First-principles data

Crystal, Space group, Theory, Absolute local spin moment on Ce including SOC [Bohr magnetons], Absolute local spin moment on Pa including SOC [Bohr magnetons], Total spin mag. moment incl. SO coupling [μB per formula unit]
CeO8PaSi2, I-4m2, DFT (r2SCAN), 0.71, 0.13, 0.90